Crystal & Symmetry & Method & Remark & Result \\
\hline
Ag2CoSc3 & Cmmm & DFT (r2SCAN) & metallic, and in good metals electrons carry most of the heat & Pugh's ratio B/G 2.43; longitudinal wave velocity 4.80 km s⁻¹; transverse elastic wave velocity vt 2.47 km s⁻¹; average elastic wave velocity vm 2.77 km s⁻¹; Debye temperature 312 K; theoretical minimum κL 0.77 W/m·K \\
(1 0 2)-oriented GaSbSr4 surface & Pnma & r2SCAN+rVV10 & - & work function φ 2.33 eV \\